{"formula": "hafnon (HfSiO₄)", "case": "Si–H defect pair (Si_Hf–Hᵢ)", "xc": "hybrid DFT (HSE06)", "pairing energy (isolated defects minus complex) for Fermi energy at mid-gap [eV]": 1.10, "pairing energy (isolated defects minus complex) for neutral defects [eV]": 2.74}
{"formula": "monoclinic ZrO2", "sg": "P21/c", "case": "La on Zr's site next to Si on Zr's site", "xc": "hybrid DFT (HSE06)", "pairing energy (isolated defects minus complex) for La_Zr′ + Si_Zr• ⇌ (La_Zr–Si_Zr)× [eV]": 1.06, "pairing energy (isolated defects minus complex) for La_Zr′ + Si_Zr× ⇌ (La_Zr–Si_Zr)′ [eV]": 0.68}
{"formula": "Si-I", "case": "Sn–Li defect pair (Sn_Si–Liᵢ)", "xc": "hybrid DFT (HSE06)", "pairing energy (isolated defects minus complex) for Sn_Si× + Liᵢ• ⇌ (Sn_Si–Liᵢ)• [eV]": 0.06}
{"formula": "quartz (SiO₂)", "sg": "P3₂21, no. 154", "case": "Hf–F defect pair (Hf_Si–Fᵢ)", "xc": "PBE0", "remark": "Hf_Si–F_i(+1) can rearrange into a lower defect; Hf_Si–F_i can rearrange into a lower defect; the host may rearrange around Hf_Si–F_i(+1); F_i(+1) can rearrange into a lower defect; F_i can rearrange into a lower defect", "pairing energy (isolated defects minus complex) for Hf_Si× + Fᵢ• ⇌ (Hf_Si–Fᵢ)• [eV]": 0.73}
{"formula": "HfZrO₄", "sg": "Pc, no. 7", "case": "Mg–Sr defect pair (Mg_Hf–Sr_Hf), ordered alloy", "xc": "PBE0", "remark": "the host may rearrange around Mg_Hf(0)", "pairing energy (isolated defects minus complex) for Mg_Hf× + Sr_Hf× ⇌ (Mg_Hf–Sr_Hf)× [eV]": 1.37}
{"formula": "zinc-blende SiGe", "sg": "F-43m", "case": "vacancy of Si next to interstitial F, an ordered alloy", "xc": "hybrid DFT (HSE06)", "remark": "v_Si–F_i(0) can rearrange into a lower defect; F_i can rearrange into a lower defect", "pairing energy (isolated defects minus complex) for Fermi energy at mid-gap [eV]": 1.35, "pairing energy (isolated defects minus complex) for neutral defects [eV]": 2.08}
{"formula": "bixbyite In₂O₃", "case": "Mg–N defect pair (Mg_In–N_O)", "xc": "hybrid DFT (HSE06)", "pairing energy (isolated defects minus complex) for Fermi energy at mid-gap [eV]": 2.24, "pairing energy (isolated defects minus complex) for Fermi energy at the conduction band edge [eV]": -0.80, "pairing energy (isolated defects minus complex) for neutral defects [eV]": 1.39}
{"formula": "4H-SiC", "case": "N–P defect pair (N_C–P_C)", "xc": "DFT (r2SCAN)", "pairing energy (isolated defects minus complex) for N_C• + P_C• ⇌ (N_C–P_C)•• [eV]": -0.43}
{"formula": "monoclinic HfO₂", "case": "Mg–Si defect pair (Mg_Hf–Si_Hf)", "xc": "hybrid DFT (HSE06)", "remark": "some electrons of Mg_Hf–Si_Hf(-4) may be the host's own; Mg_Hf–Si_Hf(-4) may not be converged; some electrons of Si_Hf(-2) may be the host's own", "pairing energy (isolated defects minus complex) for Fermi energy at the conduction band edge [eV]": -0.33}
{"formula": "C", "sg": "Fd-3m", "case": "P on C's site next to interstitial C", "xc": "hybrid DFT (HSE06)", "pairing energy (isolated defects minus complex) for Fermi energy at the valence band edge [eV]": -0.03}
{"formula": "diamond-cubic Ge", "sg": "Fd3̄m, no. 227", "case": "Ga–Sb defect pair (Ga_Ge–Sb_Ge)", "xc": "hybrid DFT (HSE06)", "pairing energy (isolated defects minus complex) for Ga_Ge′ + Sb_Ge• ⇌ (Ga_Ge–Sb_Ge)× [eV]": 0.43}
{"formula": "β-Si₃N₄", "sg": "P6₃/m, no. 176", "case": "Hf–O defect pair (Hf_Si–O_N)", "xc": "PBE0", "remark": "the host may rearrange around Hf_Si–O_N(-1); the host may rearrange around O_N(-1)", "pairing energy (isolated defects minus complex) for Hf_Si× + O_N′ ⇌ (Hf_Si–O_N)′ [eV]": 1.01}
{"formula": "α-Al₂O₃", "case": "Ge–Mg defect pair (Ge_Al–Mg_Al)", "xc": "hybrid DFT (HSE06)", "remark": "some electrons of Ge_Al–Mg_Al(-3) may be the host's own", "pairing energy (isolated defects minus complex) for Ge_Al′′ + Mg_Al′ ⇌ (Ge_Al–Mg_Al)′′′ [eV]": -0.64}
{"formula": "β-Ga2O3", "sg": "C2/m", "case": "Ge on Ga's site next to In on Ga's site", "xc": "hybrid DFT (HSE06)", "pairing energy (isolated defects minus complex) for Fermi level at the host's own trapped hole's level [eV]": 0.03, "pairing energy (isolated defects minus complex) for Fermi energy at mid-gap [eV]": 0.03, "pairing energy (isolated defects minus complex) for Fermi energy at the conduction band edge [eV]": 0.03, "pairing energy (isolated defects minus complex) for neutral defects [eV]": 0.03}
{"formula": "Cu2O", "sg": "Pn-3m", "case": "Cl on O's site next to interstitial H", "xc": "hybrid DFT (HSE06)", "remark": "the host may rearrange around Cl_O(-1); the host may rearrange around H_i(-1)", "pairing energy (isolated defects minus complex) for Cl_O′ + Hᵢ′ ⇌ (Cl_O–Hᵢ)′′ [eV]": 0.72}
{"formula": "sinoite (Si₂N₂O)", "case": "C–vacancy defect pair (C_N–V_N)", "xc": "DFT (r2SCAN)", "remark": "C_N–v_N can rearrange into a lower defect; v_N(+3) can rearrange into a lower defect; v_N can rearrange into a lower defect", "pairing energy (isolated defects minus complex) for C_N× + V_N••• ⇌ (C_N–V_N)••• [eV]": 0.29}
{"formula": "zinc-blende GaAs", "sg": "F-43m", "case": "B on Ga's site next to interstitial H", "xc": "hybrid DFT (HSE06)", "pairing energy (isolated defects minus complex) for Fermi energy at the valence band edge [eV]": 0.18, "pairing energy (isolated defects minus complex) for Fermi energy at mid-gap [eV]": 0.56, "pairing energy (isolated defects minus complex) for Fermi energy at the conduction band edge [eV]": 1.02, "pairing energy (isolated defects minus complex) for neutral defects [eV]": 1.10}
{"formula": "anatase TiO2", "sg": "I41/amd", "case": "Al on Ti's site next to Y on Ti's site", "xc": "DFT (r2SCAN)", "remark": "the host may rearrange around Y_Ti(+1)", "pairing energy (isolated defects minus complex) for Al_Ti′ + Y_Ti• ⇌ (Al_Ti–Y_Ti)× [eV]": 0.52}
{"formula": "hexagonal La2O3", "sg": "P-3m1", "case": "N on O's site next to Si on La's site", "xc": "hybrid DFT (HSE06)", "remark": "the host may rearrange around N_O(+1)", "pairing energy (isolated defects minus complex) for N_O• + Si_La• ⇌ (N_O–Si_La)•• [eV]": 0.68}
{"formula": "quartz-type GeO₂", "case": "F–vacancy defect pair (F_O–V_Ge)", "xc": "PBE0", "remark": "F_O–v_Ge can rearrange into a lower defect; v_Ge can rearrange into a lower defect", "pairing energy (isolated defects minus complex) for F_O• + V_Ge′ ⇌ (F_O–V_Ge)× [eV]": 3.35, "pairing energy (isolated defects minus complex) for F_O• + V_Ge′′ ⇌ (F_O–V_Ge)′ [eV]": 3.68}
{"formula": "wurtzite GaN", "sg": "P63mc", "case": "C on Ga's site next to interstitial N", "xc": "hybrid DFT (HSE06)", "pairing energy (isolated defects minus complex) for Fermi energy at the valence band edge [eV]": 1.55, "pairing energy (isolated defects minus complex) for Fermi energy at mid-gap [eV]": 2.25, "pairing energy (isolated defects minus complex) for Fermi energy at the conduction band edge [eV]": 3.65, "pairing energy (isolated defects minus complex) for neutral defects [eV]": 4.25}
{"formula": "2H-MoS₂", "case": "F–Se defect pair (F_S–Se_S)", "xc": "DFT (r2SCAN)", "remark": "F_S–Se_S(-1) has its parts in two layers", "pairing energy (isolated defects minus complex) for F_S′ + Se_S× ⇌ (F_S–Se_S)′ [eV]": 0.04}
{"formula": "zincblende GaP", "sg": "F4̄3m, no. 216", "case": "gallium–phosphorus divacancy (V_Ga–V_P)", "xc": "hybrid DFT (HSE06)", "remark": "v_Ga can rearrange into a lower defect; v_P can rearrange into a lower defect", "pairing energy (isolated defects minus complex) for Fermi energy at the valence band edge [eV]": 1.94, "pairing energy (isolated defects minus complex) for Fermi energy at mid-gap [eV]": 2.34, "pairing energy (isolated defects minus complex) for neutral defects [eV]": 3.18}